BaCu₂S₂(100) contacted by hexagonal NbN(101̄1) by r2SCAN+rVV10 with HSE06 band edges (remark: this method failed a lab check: a barrier's change between two metals on one substrate) → Schottky barrier to the conduction band 0.94 eV, Schottky barrier to the valence band 1.09 eV
wurtzite OZn (P6₃mc), vanadium on the Zn site by HSE06 hybrid DFT (remark: further charges may be stable) → zero-phonon line for hole capture in charge state +1 1.34 eV, Franck–Condon relaxation energy on hole trapping by the +1 charge state 1.00 eV, ⟨ħω⟩ (h⁺ capture, initial q = +1) 74 meV, lower-bound estimate of the Huang–Rhys parameter S for hole trapping in charge state +1 13.5, classical barrier ΔE_b for non-radiative hole capture in the +1 charge state 0.03 eV
In₄IrNiY₂ (Amm2) by r2SCAN meta-GGA → number of electrons in occupied 4d states per Y atom 2.0, occupied Y 4d band centre relative to E_F -2.36 eV, number of electrons in occupied 3d states per Ni atom 8.9, occupied Ni 3d band centre relative to E_F -1.67 eV, number of electrons in occupied 5d states per Ir atom 8.1, occupied Ir 5d band centre relative to E_F -2.43 eV
Cu₂In₂IrPdTi₂ (P4̄m2) by r2SCAN meta-GGA → ρλ along the worst axis 17.8 ×10⁻¹⁶ Ω m²
(100)-oriented O₄TaY surface (Pmn2₁), 8.9 Å film by DFT (PBEsol) → surface energy σ 1.12 J m⁻²
Sr6Sn2O (P-3m1) by DFT (PBEsol) (remark: doubtful: the average over energy may be far from the value at the Fermi level itself, and can even change the other way) → density of states within about 0.4 eV of the Fermi energy 0.338 states/eV per atom
Ba3GeS5 (Pnma) by r2SCAN+rVV10 → bulk-to-shear modulus ratio 1.96, longitudinal sound velocity v_L 4.14 km s⁻¹, shear wave velocity 2.28 km s⁻¹, average sound velocity 2.54 km s⁻¹, Debye temperature 251 K, minimum lattice thermal conductivity 0.53 W/m-K
pyrite-type As₂Pd by r2SCAN + spin-orbit coupling (remark: The undoped crystal's own electrons and holes change the coefficient by 10 μV/K or more up to 10²¹ per cm³ at 300 K, up to 10²¹ at 600 K and up to 10²¹ at 900 K, and the second set's often at heavier doping and lower temperature too. Those values hang on the overlap, and on giving electrons and holes the same relaxation time. r2SCAN can close a real gap. HSE06 gives these bands no gap) → ratio of electrical conductivity to relaxation time at 300 K without doping 78 ×10¹⁸ per Ω m s, ratio of electrical conductivity to relaxation time at 600 K without doping 86 ×10¹⁸ per Ω m s, ratio of electrical conductivity to relaxation time at 900 K without doping 99 ×10¹⁸ per Ω m s